{"formula": "NbCsO3", "sg": "P2_1/c", "case": "300 K", "xc": "DFT (r2SCAN)", "lattice thermal conductivity within one 100 nm grain (a) [W/(m K)]": 1.4, "lattice thermal conductivity within one 100 nm grain (b) [W/(m K)]": 0.51, "lattice thermal conductivity within one 100 nm grain (c) [W/(m K)]": 0.48}
{"formula": "Zn2Ca3Si2", "sg": "C2/m", "xc": "DFT (r2SCAN)", "mean Bader basin volume (Ca) [Å³]": 14.9, "mean Bader basin volume (Zn) [Å³]": 23.7, "mean Bader basin volume (Si) [Å³]": 34.0}
{"formula": "Ni3Ba2O8", "sg": "C2/m", "case": "600 K", "xc": "r²SCAN+U", "lattice thermal conductivity [W/(m K)]": 4.5, "isotopically pure lattice thermal conductivity [W/(m K)]": 4.5, "lattice thermal conductivity in 100 nm grains [W/(m K)]": 3.5, "lattice thermal diffusivity [mm²/s]": 1.5, "isochoric heat capacity [MJ/(m³ K)]": 2.93, "heat capacity weighted anharmonic linewidth percent of frequency": 2.1}
{"formula": "tetragonal MnIr(101)/cubic LaMg3(111) interface", "xc": "r²SCAN+rVV10", "work of separation [J/m²]": 3.20, "shortest distance across [Å]": 2.66, "contact potential [eV]": 1.33}
{"formula": "CoMg6CuO8", "sg": "P4/mmm", "xc": "r²SCAN+U", "mean Bader charge (Cu) [e]": 1.08, "mean Bader charge (Mg) [e]": 1.75, "mean Bader charge (Co) [e]": 1.34, "mean Bader charge (O) [e]": -1.61}
{"formula": "Sr2NiPd3Sb4", "sg": "P-4m2", "xc": "DFT (r2SCAN)", "permittivity at 633 nm (ε1)": -4.4, "permittivity at 633 nm (ε2)": 7.6}
{"formula": "orthorhombic-I HfO2", "sg": "Pbca", "xc": "DFT (r2SCAN)", "electron density of states mass [m_e]": 3.6, "effective density of conduction states at 300 K [per cm³]": 1.7e+20, "distance to the next conduction band [eV]": 0.05, "hole mass [m_e]": 3.1, "hole density of states mass [m_e]": 5.3, "effective density of valence states at 300 K [per cm³]": 3e+20}
{"formula": "Tl2SnF2BrCl3", "sg": "C2", "xc": "hybrid DFT (HSE06)", "calculated band gap [eV]": 3.67}
{"formula": "Zn6SnSSe6", "sg": "R3m", "xc": "r²SCAN+rVV10", "volume [Å³/atom]": 24.2}
{"formula": "K4RhSbCl12", "sg": "P4/mmm", "xc": "r²SCAN+rVV10", "energy above hull [meV/atom]": 0.0, "cohesive energy [eV/atom]": 3.16, "density [g/cm³]": 2.87, "formation energy with spin-orbit coupling [eV/atom]": -1.595}
{"formula": "Ga4IrRu3", "sg": "Pmmm", "xc": "DFT (r2SCAN)", "unscreened plasma energy of free electrons [eV]": 6.45, "least unscreened plasma energy over polarisations [eV]": 5.88, "lowest plasmon [eV]": 19.71, "sunlight absorbed by an opaque piece [%]": 39, "daylight through a 10 nm film [%]": 41, "width of hyperbolic range [eV]": 0.00}
{"formula": "melilite-type ZnBa2Ge2O7", "xc": "DFT (r2SCAN)", "remark": "signs depend on the cell's orientation", "ions' part of the Pockels coefficient (r41) [pm/V]": 0.74, "ions' part of the Pockels coefficient (r63) [pm/V]": 0.20}
{"formula": "Ti2Cs3Br9", "sg": "Cmc2_1", "xc": "r²SCAN+U+rVV10", "electron mass (along a) [m_e]": 2.5, "electron mass (along c) [m_e]": 5.5}
{"formula": "IrFeTlO6", "sg": "P312", "xc": "r²SCAN+U", "quadrupole coupling size (O) [MHz]": 4.68, "highest NQR line (O) [MHz]": 1.29}
{"formula": "interface between CrPt and SiO2", "xc": "r²SCAN with HSE06 band edges", "remark": "a learned potential made the glass; doubtful", "hole barrier [eV]": 4.76}
{"formula": "BaO2F3", "sg": "P-1", "xc": "r²SCAN+rVV10", "mean on site force constant (Ba) [N/m]": 120, "mean on site force constant (O) [N/m]": 476, "mean on site force constant (F) [N/m]": 56}